Calculated properties

Q: What does r²SCAN give for MnNaSb (space group P4/nmm)?
A: The Na phonon band center is 135 1/cm, the Mn phonon band center is 155 1/cm and the Sb phonon band center is 107 1/cm.

Task: estimate the PBEsol+SOC result for Nd2Ni2Al (space group Immm).
Answer: magnetic moment per atom 1.37 μB per atom

Task: estimate the WC result for CdS$_{4}$Se$_{2}$Zn$_{5}$ (space group P3m1) (at 1 GPa).
Answer: theoretical lowest direct band-gap energy E$_{dir}$ 1.347 eV

Task: estimate the Boltzmann equation in r²SCAN+U result for RbNaMo2O4 (space group P2/m) (remark: without scattering by spins).
Answer: maximum-to-minimum directional phonon thermal conductivity ratio at 300 K from r²SCAN+U 2.3, r2SCAN+U phonon thermal conductivity at 300 K in the direction of poorest heat conduction 1.71 W/m·K and Tr(κ$_{ph}$)/3 at 300 K from the phonon Boltzmann equation at the r2SCAN+U level 3.12 W/m·K